crystal	symmetry	method	density-of-states mass of the electrons [mₑ]	electron mass in the lightest direction [mₑ]	electron mass in the heaviest direction [mₑ]	electrons' distance to the next band at their edge [eV]	density-of-states mass of the holes [mₑ]	hole mass in the lightest direction [mₑ]
PbNa₂F₆	P-31m	r2SCAN+rVV10	0.86	0.86	0.90	5.00	24.91	9.59
CaKI₃	Cmcm	r2SCAN+rVV10	0.80	0.37	1.82	0.28	1.68	1.50
MnBaSbF	P4/nmm	r2SCAN	3.55	1.75	3.55	0.00	3.21	0.42
MoCu₂Se₄	I-42m	r2SCAN	3.96	1.38	14.57	0.03	3.00	0.66